Compound	Symmetry	Functional	Remark	Result
CdHOBr	P63mc	HSE06	-	unit cell volume (8 atoms) 135.2 Å³
ordered Hg3P0.5As0.5	P-6m2	LDA	doubtful: it relaxed to a cell whose proportions differ from the given one's by over 8%	unit cell volume (8 atoms) 156.3 Å³
Na2PaI6	Pnnm	r2SCAN+rVV10	-	unit cell volume 727.0 Å³; number of atoms in the cell 18
intermetallic TiCrFe	Amm2	r²SCAN	-	unit cell volume (Z = 8) 315.4 Å³
MgZnSe2	Cmmm	PBE+D3	-	unit cell volume (16 atoms) 414.6 Å³; volume per atom 25.91 Å³
Nb6CuAsP	P-6	HSE06	-	unit cell volume 146.8 Å³; number of formula units Z 1
Fe4Si7Ge	Imm2	r²SCAN	-	unit cell volume 354.0 Å³; number of formula units Z 2; volume per atom 14.75 Å³
Ca2AuBi	Fm-3m	r²SCAN	-	unit cell volume 434.7 Å³; number of atoms in the cell 16
Pb2SeTe	Pmn21	rev-vdW-DF2	-	unit cell volume 257.7 Å³; number of formula units Z 2; volume per atom 32.21 Å³
YCo2CP	Cmcm	r²SCAN	-	unit cell volume (Z = 4) 250.8 Å³
barium zirconium phosphide (BaZrP2)	R-3m	PBEsol	-	unit cell volume (hexagonal axes) 286.2 Å³; number of formula units Z 3
ZnHgSeTe	Pmm2	LDA	-	unit cell volume 110.3 Å³; number of atoms in the cell 4